Formula & Symmetry & Theory & Result \\
\hline
intermetallic ThCoGa₄ & Cmcm, #63 & DFT (r2SCAN) & volume of the unit cell 423.4 Å³; number of atoms in the cell 24; volume per atom 17.64 Å³ \\
Cr2MoO6 & P-421m & r²SCAN+U & volume of the unit cell (18 atoms) 184.1 Å³; volume per atom 10.23 Å³ \\
SiF₃ & Fm3̄m, #225 & DFT (PBEsol) & volume of the conventional unit cell (Z = 8) 466.8 Å³ \\
intermetallic TaNb₆W & Amm2, #38 & DFT (r2SCAN) & volume of the unit cell (Z = 2) 283.0 Å³ \\